formula  symmetry  method  result
AsPd4Sb2Tl  Imm2  r²SCAN  partial DOS of As 4p states at E_F per eV and As atom 0.40
intermetallic Ba2Sr3Au2  C2/m  r²SCAN  partial DOS of Ba 5d states at E_F per eV and Ba atom 0.88; partial DOS of Sr 4d states at E_F per eV and Sr atom 0.60; partial DOS of Au 5d states at E_F per eV and Au atom 0.029
magnesium iridium palladium silicide Mg4IrPdSi2  P-6m2  r²SCAN  partial DOS of Ir 5d states at E_F per eV and Ir atom 0.20; partial DOS of Pd 4d states at E_F per eV and Pd atom 0.11; partial DOS of Si 3p states at E_F per eV and Si atom 0.28
calcium iridium boride Ca2Ir2B  Immm  r²SCAN  partial DOS of Ca 3d states at E_F per eV and Ca atom 0.13; partial DOS of Ir 5d states at E_F per eV and Ir atom 0.26; partial DOS of B 2p states at E_F per eV and B atom 0.19
intermetallic Tm3Ni6Ga2  Im-3m  r²SCAN  partial DOS of Tm 5d states at E_F per eV and Tm atom 0.59; partial DOS of Ni 3d states at E_F per eV and Ni atom 0.40; partial DOS of Ga 4s states at E_F per eV and Ga atom 0.033; partial DOS of Ga 4p states at E_F per eV and Ga atom 0.54
intermetallic Sr2Ag3ZnAl4  P-4m2  r²SCAN  partial DOS of Sr 4d states at E_F per eV and Sr atom 0.56; partial DOS of Ag 4d states at E_F per eV and Ag atom 0.061; partial DOS of Zn 3d states at E_F per eV and Zn atom 0.013; partial DOS of Al 3p states at E_F per eV and Al atom 0.58
intermetallic CoNi2Rh  I-4m2  r²SCAN  partial DOS of Co 3d states at E_F per eV and Co atom 0.74; partial DOS of Ni 3d states at E_F per eV and Ni atom 0.82; partial DOS of Rh 4d states at E_F per eV and Rh atom 0.52
intermetallic IrZn2  Pnma  r²SCAN  partial DOS of Ir 5d states at E_F per eV and Ir atom 0.47; partial DOS of Zn 3d states at E_F per eV and Zn atom 0.013